Calculated properties

| Crystal | Symmetry | System | Theory | Remark | Atomic volume [A^3/atom] |
|---|---|---|---|---|---|
| VFe3 | Pm-3m | +0.5% uniaxial strain along [111] | r2SCAN | doubtful | 11.9 |